## ordered MnAs0.5P0.5 (P-6m2, hexagonal)
r2SCAN with spin–orbit coupling results
magnetocrystalline anisotropy energy: -0.25 meV per magnetic atom

## In1 Ni14 V1 (P4/mmm, tetragonal)
r2SCAN with spin–orbit coupling results
magnetocrystalline anisotropy energy: 0.029 meV per magnetic atom
spin-only magnetisation: 0.43 T